First-principles data

Formula  Space group  Theory  Magnetic moment [μB per formula unit]
Cu4 Pd1  P4_2/m  r²SCAN  0.00